First-principles data

Mg14ZnSb (P-6m2, no. 187); r²SCAN; zinc 3d density of states at the Fermi energy per eV per zinc atom: 0.005; antimony 5s density of states at the Fermi energy per eV per antimony atom: 0.014; antimony 5p density of states at the Fermi energy per eV per antimony atom: 0.33
Mg2Tl (P-62m, no. 189); r²SCAN; electron-phonon interaction constant λ_el-ph: 0.53; share of the total EPC constant due to the three lowest-frequency phonon branches: 34 %; superconducting critical temperature T_c: 0.76 K; anisotropic superconducting transition temperature: 0.83 K; superconducting transition temperature from the McMillan formula: 0.97 K; Allen–Dynes T_c: 0.99 K
Au6Mn5 (Immm), at 4 GPa; r²SCAN; net spin moment: 0.4 μB per atom
ordered Ba1.5Ca0.5Ag (C2/m, no. 12); r²SCAN; ΔH_f: -0.2 eV/atom